{"formula": "HfZrC2", "sg": "P4/mmm", "case": "ruthenium dissolved at low concentration", "xc": "PBEsol", "dilute heat of solution of Ru [eV]": 2.20, "ΔH_sol(Ru) at saturation [eV]": 2.20, "change in supercell volume due to one Ru atom [Å3]": -6.7}